Calculated properties

With r2SCAN+rVV10, Reuss's bound at 300 K, we obtain for Sr(OH)₂ in No. 62 a r2SCAN-calculated K_Reuss at room temperature of 41.6 GPa.